Crystal, Symmetry, Theory, Remark, Result
orthorhombic TlSrPS₄, Pnma, r2SCAN+rVV10, -, volume of the conventional unit cell (Z = 4) 708.7 Å³; volume per atom 25.31 Å³
GaSb3Te6, Cm, PBE+D3(BJ), -, volume of the unit cell (20 atoms) 609.6 Å³
MnP-type NiGe, -, MACE-MPA-0 (machine-learned potential), -, volume of the unit cell 109.7 Å³; number of atoms in the cell 8
orthorhombic BaCaSn₂O₆, Amm2, GGA-PBEsol, -, unit-cell volume 271.8 Å³; number of formula units Z 2; volume per atom 13.59 Å³
low-cristobalite AlPO₄, C222₁, r²SCAN, -, volume of the conventional unit cell (Z = 4) 352.3 Å³
tetragonal LaCoGa₅, P4/mmm, r²SCAN, -, volume of the conventional unit cell (7 atoms) 129.4 Å³
4H-SiC, -, RPBE, -, conventional cell volume (Z = 4) 85.62 Å³
monoclinic NbGa₁₅Bi₈P₈, C2, r2SCAN+rVV10, -, unit cell volume (Z = 2) 1614 Å³
Mg2Pb3, R-3m, GGA-PBEsol, -, unit cell volume (hexagonal axes) 401.5 Å³; number of atoms in the cell 15; volume per atom 26.77 Å³
trigonal GaAl₆BN₈, P3m1, GGA-PBEsol, -, volume of the unit cell 160.7 Å³; number of formula units Z 1
Sc3Pb2, R-3m, r²SCAN, -, "cell volume V (hexagonal axes, Z = 6) 804.8 Å³; volume per atom 26.83 Å³"
tetragonal ZrAgSn₂, P4/mmm, PET-OMat-S (machine-learned potential), -, volume of the unit cell 87.29 Å³; number of atoms in the cell 4
tetragonal Bi₂HfN₂S₂, I4/mmm, MACE-MPA-0 (machine-learned potential), -, unit cell volume (Z = 2) 262.1 Å³
monoclinic Rb₂SiS₃, C2/m, r2SCAN+rVV10, -, unit cell volume 696.5 Å³; number of atoms in the cell 24
triclinic InGaAl₂N₄, P1, GGA-PBE, -, cell volume (16 atoms) 194.5 Å³; volume per atom 12.16 Å³
monoclinic ZrWMoS₆, Cm, HSE06+D3, -, unit-cell volume (18 atoms) 346.8 Å³; volume per atom 19.27 Å³
hexagonal Zn₃PdGa₃Sn₂, P-62m, PET-MAD-S 1.6 (machine-learned potential), doubtful: it relaxed to a cell whose proportions differ from the given one's by over 8%, unit cell volume 171.4 Å³; number of atoms in the cell 9
Mo2NiSi2, P4/mbm, r2SCAN+rVV10, -, cell volume V 131.6 Å³; number of atoms in the cell 10; volume per atom 13.16 Å³
monoclinic KCoO₂, C2/c, r2SCAN+U, -, unit cell volume 266.4 Å³; number of formula units Z 4
rhombohedral Ca₂LaAg₂Al₇, R-3m, GGA-PBEsol, -, unit cell volume (hexagonal axes) 725.1 Å³; number of formula units Z 3; volume per atom 20.14 Å³
monoclinic Rb₂LaYS₄, P2/m, r2SCAN+rVV10, -, cell volume V (8 atoms) 229.4 Å³; volume per atom 28.68 Å³
Cs₂AgBiBr₆ double perovskite, -, r²SCAN, -, cell volume (Z = 4) 1459 Å³
rhombohedral FeCoNi₆, R-3m, MEAM (force field), -, "unit-cell volume (hexagonal axes, Z = 3) 267.3 Å³"
triclinic Bi₄Ta₂O₁₁, P-1, HSE, -, unit-cell volume 498.4 Å³; number of formula units Z 2
triclinic Li₅Cr₃O₈, P1, r2SCAN+U, -, conventional cell volume 134.2 Å³; number of formula units Z 1; volume per atom 8.390 Å³
monoclinic CsPH, C2/m, HSE, -, cell volume (Z = 4) 339.7 Å³; volume per atom 28.30 Å³
orthorhombic SrSn₂O₅, Cmmm, r²SCAN, -, conventional cell volume (16 atoms) 212.3 Å³
cubic BaSrZrTiO₆, F-43m, GGA-PBE, -, cell volume 547.0 Å³; number of atoms in the cell 40
orthorhombic LaPrPt₁₀, Immm, PET-OMat-S (machine-learned potential), -, unit-cell volume 454.0 Å³; number of atoms in the cell 24
orthorhombic LiYZnP₂, Pmmm, GGA-PBEsol, -, volume of the conventional unit cell 80.70 Å³; number of atoms in the cell 5; volume per atom 16.14 Å³
δ-Pd₂Al₃, -, HSE, -, volume of the conventional unit cell (5 atoms) 79.39 Å³
Ba2MgO3, Immm, rigid-ion Morse (force field), -, volume of the conventional unit cell 201.1 Å³; number of formula units Z 2